monoclinic Li₃Ba₂NbN₄ (C2/c) was studied in r²SCAN, where its mean on-site interatomic force constant (IFC) for Li equals 69 N/m, its mean on-site interatomic force constant (IFC) for Ba equals 93 N/m, its mean on-site interatomic force constant (IFC) for Nb equals 594 N/m and its mean on-site interatomic force constant (IFC) for N equals 175 N/m. MoZn in contact with amorphous SiO₂ was studied in r²SCAN (remark: a learned potential made the glass), where its EWF equals 4.011 eV, its vacuum WF of the gate electrode with the dielectric removed equals 4.114 eV and its unrelaxed work of adhesion equals 0.552 J m-2. tetragonal B₂AsP (P4̄m2) was studied in r²SCAN, where its Voigt–Reuss–Hill shear modulus equals 154.3 GPa, its Young's modulus (Voigt–Reuss–Hill average) equals 348.2 GPa, its largest normal-mode wavenumber at the simulation cell's Brillouin-zone center equals 780.0 cm^-1, its ΔH_mix relative to BP (F4̄3m) and BAs (F4̄3m) equals 15.96 meV atom⁻¹, its VRH Poisson's ratio equals 0.128 and its aggregate compressional wave velocity VP equals 9.293 km s⁻¹. Electrons as charge carriers in zinc-blende ZnS (F4̄3m) was studied in r2SCAN + spin-orbit coupling, where its (PF/τ)_max (300 K) equals 1.8 ×10¹⁰ W/(m K² s), its (PF/τ)_max (600 K) equals 4.9 ×10¹⁰ W/(m K² s) and its (PF/τ)_max (900 K) equals 8.8 ×10¹⁰ W/(m K² s). Within GGA-PBEsol, cubic CsSrH₃ (Pm3̄m) is found to have a formation energy per atom of -0.40 eV/atom. Within r²SCAN, Cs3H2F (Immm) is found to have a longest Cs bond length in the first coordination shell of 3.193 Å. Mg8Sn2Si (C2/m) was studied in r²SCAN, where its resistivity–mean free path product along the worst axis equals 31.6 ×10⁻¹⁶ Ω m². Within HSE, rhombohedral TiP₂S₆ (R3) is found to have an optical dielectric constant of 6.64, a refractive index (RI) of 2.58, an optical anisotropy Δn of 0.567, an optical reflectivity at photon energies below Eg of 0.194 and an electronic polarizability volume of 31.0 Å³ per formula unit. hexagonal ordered Zn₀.₂₅Mg₀.₇₅ (P6̄m2) was studied in HISS, where its DOS near EF (about ±0.2 eV) equals 0.305 states/eV per atom and its Fermi-surface average of vF equals 9.753 10⁵ m/s. tetragonal La₂NbRh₄As₃ (P4̄m2) was studied in r²SCAN, where its real permittivity ε′ at 633 nm equals 9.1 and its imaginary part of the relative permittivity at 633 nm equals 18. Within r²SCAN, rhombohedral Mn₃Fe₂ (R3̄m) is found to have an unscreened intraband plasma energy of 3.80 eV, a minimum unscreened plasma energy over polarizations of 2.12 eV, an energy of the lowest-lying plasmon of 11.22 eV, a localized surface plasmon resonance quality factor −ε1/ε2 at 633 nm of 0.42, a solar-weighted absorptance of an optically thick sample of 37 % and a luminous transmittance T_lum for a 10 nm thin film of 30 %. Within r²SCAN, Hf6Zn6N (Fd-3m) (remark: the magnetic order is undecided) is found to have a maximum local magnetic moment of 0.07 μ_B, a magnetization of 0.07 T, an absolute value of the spin polarization at EF of 22 % and an energy of the lowest non-ferromagnetic order relative to the ferromagnetic state of 2 meV per magnetic atom. tetragonal Cs₄Sr₃Br₁₀ (I4/mmm) was studied in r2SCAN+rVV10, where its energy above the convex hull equals 42 meV atom⁻¹, its E_coh per atom equals 3.63 eV/atom and its density ρ equals 3.68 g/cc. tetragonal Sc₅Co₂Ir (I4/mcm) was studied in r²SCAN, where its formation energy per atom equals -0.43 eV/atom. monoclinic BaRuO₄ (P2₁/c) was studied in r2SCAN (on a learned potential's structures, which DFT didn't relax again where its forces were small, with any size correction from that potential's own relaxations), where its migration energy Em of Cu_i along the easiest route equals 0.647 eV. monoclinic Rb₄AuBr₂Cl (P2/m) was studied in rVV10 (remark: doubtful: it includes the strain energy of another functional's geometry), where its formation energy per atom equals -1.61 eV/atom.